compound & space group & method & result \\
\hline
Ni2ZrGe2 & P4/nmm & DFT (PBEsol) & conventional cell volume (10 atoms) 144.0 Å³; volume per atom 14.40 Å³ \\
AgBaF3 & Pm-3m & DFT (PBEsol) & unit-cell volume (5 atoms) 90.45 Å³ \\
Na4UO5 & I4/m & r2SCAN+rVV10 & cell volume (20 atoms) 254.6 Å³ \\
2H-WSe2 & - & r2SCAN+D3(BJ) & unit cell volume 123.2 Å³; number of formula units Z 2 \\
Zn2CdS3 & Cmc21 & r2SCAN meta-GGA & cell volume 511.4 Å³; number of formula units Z 4 \\
ordered Mg0.25Zn0.75O & P21/m & DFT (PBEsol) & conventional cell volume (16 atoms) 153.8 Å³; volume per atom 9.614 Å³ \\
SnZn8Mg63N48 & P1 & r2SCAN meta-GGA & cell volume V 1500 Å³; number of formula units Z 1 \\
Ta & Pm-3n & MACE-MPA-0 (machine-learned potential) & conventional cell volume 149.5 Å³; number of atoms in the cell 8; volume per atom 18.68 Å³ \\
WCuCsS4 & I-4 & DFT (PBE) & unit-cell volume 409.8 Å³; number of atoms in the cell 14 \\
beta-MoAg2O4 & - & r2SCAN meta-GGA & volume of the conventional unit cell 804.2 Å³; number of atoms in the cell 56 \\
TiS & P63/mmc & PET-OMat-S (machine-learned potential) & unit cell volume (Z = 2) 59.07 Å³ \\
Al2Ge3N4 & R-3m & r2SCAN meta-GGA & cell volume (hexagonal axes, Z = 3) 328.9 Å³ \\